Computed values

formula & symmetry & theory & real part of the dielectric function at 633 nm & imaginary part of the dielectric constant at a wavelength of 633 nm \\
\hline
RhSi2 & Cmce & r2SCAN & 1.8 & 12 \\